Y8Ni (space group P-62m); r2SCAN meta-GGA; unit cell volume (9 atoms): 270.2 Å³; volume per atom: 30.02 Å³
Ni$_3$Cr (space group Pmmm); r2SCAN meta-GGA (remark: doubtful: it relaxed to a cell whose proportions differ from the given one's by over 8%); unit cell volume: 43.98 Å³; number of atoms in the cell: 4
Cu$_4$Pt$_3$IrAs (space group Amm2); r2SCAN meta-GGA; unit cell volume (Z = 2): 255.8 Å³; volume per atom: 14.21 Å³
silver gallium sulfide (space group R$\bar{3}$m); DFT (PBEsol); unit cell volume (hexagonal axes): 205.2 Å³; number of atoms in the cell: 12; volume per atom: 17.10 Å³